Simulation summary

[r2SCAN+U] CuFe2(AsO4)2(OH)2 (P-1): cell volume per atom = 11.0 Å3/atom
[PBEsol] VRu2 (Immm), +0.8% equibiaxial strain in (100): cell volume per atom = 13.4 Å3/atom
[r²SCAN] SrCaRu2Si2 (P4mm): ρλ figure of merit along the worst transport axis = 79.4 ×10⁻¹⁶ Ω m²
[r2SCAN+rVV10] Mg2ScS3 (P63/mmc): net magnetic moment μ = 0.00 μB per atom
[r²SCAN] Zr3RuO (Cmcm): elongation of the crystal's equilibrium form = 1.02, flatness of the minimum-surface-energy crystal shape = 1.2, surface area fraction of the dominant form on the equilibrium crystal shape = 24 %, average surface energy of the equilibrium crystal shape = 1.75 J m-2, E_form (5 nm NP) = -1.195 eV atom⁻¹, sphericity of the Wulff shape = 0.94
[PET-OMat-S (machine-learned potential)] MnNi2Ga3 (P4/mmm): heat of formation = -0.29 eV atom⁻¹
[r²SCAN] EuTaO4 (P2/c): maximum phonon frequency = 816 1/cm, highest long-wavelength LO phonon frequency ωLO = 816 1/cm, average phonon frequency ⟨ω⟩ = 350 1/cm, Debye temperature θD from the average phonon frequency = 671 K, maximum phonon gap = 0 1/cm, zero-point energy = 65.1 meV atom⁻¹
[r²SCAN] HfVS3Te (P3m1): electronic DOS in a window of about ±0.2 eV centered on the Fermi energy = 0.393 states/eV per atom, spin polarisation of the electronic states near the Fermi level = 74.06 %, maximum site-projected spin moment = 1.534 μ_B
[SCAN] Sc4SbS4 (I4/m): electronic DOS in a window of about ±0.2 eV centered on the Fermi energy = 0.293 states/eV per atom
[r2SCAN with HSE06 band edges] K2Zr(BO3)2 (R-3m), Ba replacing K (Ba(K)), under the most favorable growth conditions for the defect (remark: further charges may be stable): defect formation energy of the +1 charge state for EF at the valence band edge = -3.38 eV, defect formation energy of the -1 charge state for EF at the valence band edge = 6.24 eV
[r²SCAN] InNbO4 (P2/c), +1.5% shear strain between [100] and [010]: elastic strain energy = 0.506 meV atom⁻¹, shear stress component = 0.895 GPa
[r²SCAN] Pd4AgGa (Cmmm): colour parameter L* = 81, CIE 1976 a* coordinate = 2, colour coordinate b* = 6, chroma C* = 7
[r2SCAN+rVV10] C8H5NO2 (P-1): elastic stiffness constant C45 = 4.6 GPa, elastic stiffness constant C46 = -4.9 GPa, elastic stiffness constant C56 = -1.5 GPa
[r²SCAN] BaCa2Mg3 (P4/mmm): magnitude of the Ca quadrupole coupling constant = 0.566 MHz, frequency of the uppermost Ca NQR line = 0.121 MHz
[MACE-MPA-0 (machine-learned potential)] CsGdTe2 (P63/mmc) (remark: without LO-TO splitting): highest Γ-point phonon frequency = 142 1/cm
[PBEsol] HgCu4 (I4/m) (remark: without LO-TO splitting): highest Γ-point phonon frequency = 203 1/cm
[HSE06] ThCl4 (I41/amd), interstitial Th (remark: From another starting structure this defect rearranged the whole cell, so a lower form exists, its energies are upper limits, and its levels may be wrong): (+3/+4) level relative to the valence band maximum = 2.43 eV, (+3/+4) level's depth below the conduction band minimum = 2.89 eV, (+2/+3) level relative to the valence band maximum = 2.92 eV, (+2/+3) level's depth below the conduction band minimum = 2.40 eV, (+1/+2) level relative to the valence band maximum = 4.17 eV, (+1/+2) level's depth below the conduction band minimum = 1.15 eV
[PBEsol] BAl2N2As (P3m1): lowest Γ-point phonon frequency excluding acoustic modes (imaginary reported as negative) = 69.24 1/cm
[r²SCAN] WMnCo2 (P4/mmm): real part of the dielectric constant at a wavelength of 633 nm = 15, imaginary dielectric function ε2(633 nm) = 22
[r2SCAN + spin-orbit coupling] Nb3TeCl7 (P-3m1), holes (remark: The undoped crystal's own electrons and holes change the coefficient by 10 μV/K or more up to 10¹⁸ per cm³ at 600 K and up to 10²⁰ at 900 K, and the second set's often at heavier doping and lower temperature too. Those values, of which some even have their sign reversed, hang on the gap, and on giving electrons and holes the same relaxation time. r2SCAN usually makes a gap too narrow. HSE06 gives these bands a gap of 1.57 eV; The holes are so heavy that they may hop rather than move in bands, which the calculation assumes): thermopower at 600 K for a doping level of 1e+18 cm⁻³ = 582 μV K⁻¹, thermopower at 600 K for a doping level of 1e+19 cm⁻³ = 542 μV K⁻¹, thermopower at 600 K for a doping level of 1e+20 cm⁻³ = 345 μV K⁻¹, thermopower at 600 K for a doping level of 1e+21 cm⁻³ = 147 μV K⁻¹
[PBEsol] TlMgSbBr6 (P-31m) (remark: doubtful: it relaxed to a cell whose proportions differ from the given one's by over 8%): cell volume per atom = 34.6 Å3/atom
[r²SCAN] KNa2ZnH5 (Immm), -1.5% equibiaxial strain in (001): cell parameter a = 3.596 angstrom, lattice constant b = 5.693 angstrom, cell length c = 11.06 angstrom, calculated density = 2.281 g/cc, mean distance to the closest neighbouring atom = 2.066 angstrom, minimum distance from K to its nearest neighbors = 2.749 angstrom
[HSE06] Ba2SrSeO6 (Fm-3m), interstitial H atom (H(i)): (-1/+1) level relative to the valence band maximum = 3.12 eV, (-1/+1) level's depth below the conduction band minimum = 1.45 eV
[r2SCAN with HSE06 band edges] MgHgSi2P4 (I-4), interstitial H atom (H(i)), under the most favorable growth conditions for the defect: midgap formation energy = 1.33 eV